First-principles data

CeOF₂ (space group P4/mmm) by r²SCAN -> hole effective mass in the ab plane 18 mₑ, hole effective mass along the c axis 0.45 mₑ
Sc2Mg2Ag3Zn (space group P-4m2) by r²SCAN -> V/N 19 Å³ per atom